First-principles data

[LDA] SrAg2SnSi [I4mm]: unit cell volume (10 atoms) = 213.7 Å³
[HSE06+D3] trigonal GaAlN2 [P-3m1, #164]: unit cell volume (8 atoms) = 82.94 Å³
[r2SCAN] hexagonal ReRu2 [P63/mmc, #194]: unit cell volume = 83.40 Å³, number of atoms in the cell = 6
[PBE] tetragonal IrPt3 [P4/mmm, #123]: unit cell volume (Z = 1) = 61.40 Å³
[r2SCAN+rVV10] rhombohedral Sn3GeTe4 [R3m, #160]: unit cell volume (hexagonal axes) = 735.4 Å³, number of atoms in the cell = 24, volume per atom = 30.64 Å³
[r2SCAN] B19 MgCd: unit cell volume = 83.32 Å³, number of formula units Z = 2
[r2SCAN] tetragonal LuTlTe2 [I4/mcm, #140]: unit cell volume = 570.8 Å³, number of atoms in the cell = 16
[r2SCAN] tetragonal YPd9Bi2 [P4/mmm, #123]: unit cell volume = 206.3 Å³, number of formula units Z = 1
[r2SCAN] monoclinic Na3Ag2Cu(CN)6 [C2/m, #12]: unit cell volume = 606.6 Å³, number of atoms in the cell = 36, volume per atom = 16.85 Å³
[EAM (force field)] monoclinic WPt2 [C2/m, #12]: unit cell volume (Z = 2) = 96.47 Å³, volume per atom = 16.08 Å³
[PBEsol] BaSr3O4 [Pm-3m]: unit cell volume = 143.1 Å³, number of formula units Z = 1
[TM] tetragonal ScAgTe2 [P-421m, #113]: unit cell volume (8 atoms) = 205.6 Å³, volume per atom = 25.70 Å³
[PET-OMATPES (a learned potential that was trained on r2SCAN), at its own relaxed structure and not DFT's] orthorhombic MnSO4 [Cmcm, #63]: unit cell volume (24 atoms) = 286.6 Å³
[PBEsol] Mg2Cd3ZnS6 [P2/m]: unit cell volume (12 atoms) = 222.8 Å³
[r2SCAN] tetragonal LaIrAuSn2 [P4/nmm, #129]: unit cell volume (10 atoms) = 231.5 Å³, volume per atom = 23.15 Å³
[r2SCAN+rVV10] monoclinic Bi3TiNbO9 [P21, #4]: unit cell volume (28 atoms) = 365.1 Å³